## LiTlIn2 (space group Fm-3m)
r2SCAN+rVV10, with independent particles results
film's extinction coefficient k at 193 nm: 1.63
film's refractive index n at 193 nm: 0.20
thickness for an optical density of 3 at 193 nm: 76 nm

## NaBa2O (space group Cmme)
r2SCAN+rVV10, with independent particles results
film's extinction coefficient k at 193 nm: 0.49
film's refractive index n at 193 nm: 1.20
thickness for an optical density of 3 at 193 nm: 222 nm

## SrCu3Mn4O12 (space group Im-3)
r2SCAN+U with the gap of HSE06, with independent particles results
film's extinction coefficient k at 193 nm: 1.70
film's refractive index n at 193 nm: 1.57

## Pd7InGa2 (space group I4/mmm)
r2SCAN+rVV10, with independent particles results
film's extinction coefficient k at 193 nm: 1.38
film's refractive index n at 193 nm: 1.23
thickness for an optical density of 3 at 193 nm: 80 nm